calcio-olivine (Ca$_{2}$SiO$_{4}$) / r²SCAN+U ΔSCF, scaled to measurement / lowest Eu²⁺ 4f–5d absorption energy 1.87 eV / photon energy of the Eu²⁺ 5d–4f luminescence 1.31 eV